Simulation summary

Q: What does r2SCAN with spin–orbit coupling give for free holes in ordered Hg$_{0.5}$Zn$_{0.5}$Te in Pmn2$_{1}$ (remark: The undoped crystal's own electrons and holes change the coefficient by 10 μV/K or more up to 10¹⁸ per cm³ at 600 K and up to 10¹⁹ at 900 K, and the second set's often at heavier doping and lower temperature too. Those values, of which some even have their sign reversed, hang on the gap, and on giving electrons and holes the same relaxation time. r2SCAN usually makes a gap too narrow. HSE06 gives these bands a gap of 0.69 eV)?
A: The maximum S²σ/τ at room temperature is 5.0 ×10¹⁰ W/(m K² s), the maximum S²σ/τ at 600 K is 15 ×10¹⁰ W/(m K² s) and the maximum S²σ/τ at 900 K is 26 ×10¹⁰ W/(m K² s).

Task: estimate the HSE06 with spin–orbit coupling result for electron transport in tricalcium uranate (Ca$_{3}$UO$_{6}$) in R$\bar{3}$ (remark: The electrons are so heavy that they may hop rather than move in bands, which the calculation assumes).
Answer: maximum S²σ/τ at room temperature 0.62 ×10¹⁰ W/(m K² s), maximum S²σ/τ at 600 K 0.34 ×10¹⁰ W/(m K² s) and maximum S²σ/τ at 900 K 0.23 ×10¹⁰ W/(m K² s)

Task: estimate the HSE06 with spin–orbit coupling result for electron transport in BiSiTe$_{3}$ in P$\bar{3}$1m.
Answer: maximum S²σ/τ at room temperature 6.0 ×10¹⁰ W/(m K² s), maximum S²σ/τ at 600 K 16 ×10¹⁰ W/(m K² s) and maximum S²σ/τ at 900 K 25 ×10¹⁰ W/(m K² s)

Q: What does r2SCAN with spin–orbit coupling give for electron transport in Al$_{5}$Sb$_{3}$Te$_{3}$ in Pmm2?
A: The maximum S²σ/τ at room temperature is 15 ×10¹⁰ W/(m K² s), the maximum S²σ/τ at 600 K is 49 ×10¹⁰ W/(m K² s) and the maximum S²σ/τ at 900 K is 87 ×10¹⁰ W/(m K² s).